Computed values

| crystal | symmetry | case | theory | remark | result |
|---|---|---|---|---|---|
| AgCdInSe3 | Cm | - | HSE06 + SOC | - | relaxation-time-normalized electrical conductivity of the undoped crystal along its most conductive axis at 600 K 0.0062 ×10¹⁸ per Ω m s; relaxation-time-normalized electrical conductivity of the undoped crystal along its most conductive axis at 900 K 0.11 ×10¹⁸ per Ω m s; undoped σ/τ along the second-best conducting axis at 600 K 0.0042 ×10¹⁸ per Ω m s; undoped σ/τ along the second-best conducting axis at 900 K 0.073 ×10¹⁸ per Ω m s; smallest principal value of intrinsic σ/τ at 600 K 0.0037 ×10¹⁸ per Ω m s; smallest principal value of intrinsic σ/τ at 900 K 0.064 ×10¹⁸ per Ω m s |
| Ga2Zn2Sr | I4/mmm | - | r2SCAN meta-GGA | - | E_form -0.38 eV per atom |
| V4NiGeC2 | P-6m2 | - | r2SCAN meta-GGA | - | real part of the dielectric function at 633 nm 0.00; imaginary dielectric function ε2(633 nm) 23 |
| RbK2TiCl6 | P1 | - | r2SCAN+U+rVV10 | - | V/N 30.7 Å³ per atom |
| NiLiN | Pmc21 | - | r2SCAN meta-GGA | - | mean Bader charge on lithium atoms 0.88 e; mean Bader charge on nickel atoms 0.50 e; mean Bader charge on nitrogen atoms -1.38 e |
| In5Br4Cl | R-3m | - | r2SCAN+rVV10 shifted to the HSE06 gap | - | calculated blueshift of the absorption onset from the bandgap 0.08 eV; direct-transition absorption onset at α = 10 × 10⁴ cm⁻¹ 2.64 eV; direct optical absorption coefficient α at λ = 589 nm 5.6 per μm; photovoltaic efficiency limit of a 0.5 μm film from direct optical transitions 28.2 % |
| Au3Ag2La2 | Cmcm | - | r2SCAN meta-GGA | - | reflectance at 450 nm 44 %; reflectance at 550 nm 55 %; reflectance at 633 nm 62 %; reflectance at 650 nm 62 % |
| RhAg4F7 | C2/m | - | r2SCAN meta-GGA | - | electron mass parallel to the b-axis 0.29 m₀; effective electron mass at 10° to the a* axis 11 m₀; conduction-band effective mass at 10° from the c axis 17 m₀ |
| Al3BC3 | P63cm | H(i) defect, at the defect's most favorable μ limit | r2SCAN with HSE06 band edges | further charges may be stable | defect formation energy ΔHD,q (q = +1, EF = EV) 0.41 eV; defect formation energy ΔHD,q (q = -1, EF = EV) 3.21 eV; defect formation energy ΔHD,q (q = -2, EF = EV) 6.26 eV; defect formation energy ΔHD,q (q = -3, EF = EV) 8.98 eV |
| CuCaSb | P63/mmc | antimony-121 Mössbauer spectra | r2SCAN meta-GGA | - | isomer shift at Sb nuclei (InSb standard) 2.14 mm/s; signed quadrupole coupling constant (QCC) of Sb 2.17 mm/s; principal component of the electric field gradient at the antimony site -4.96 ×10²¹ V/m²; EFG asymmetry parameter η at the Sb site 0.00 |
| zinc-blende magnesium selenide | - | - | DFT (PBEsol) | without LO-TO splitting | highest phonon wavenumber at q = 0 (without LO–TO splitting) 271 cm-1 |
| ZrNbRe2 | P4/mmm | - | HSE06 hybrid DFT | - | lowest q = 0 optical phonon frequency ν_opt (minus sign if imaginary) 127.8 cm-1 |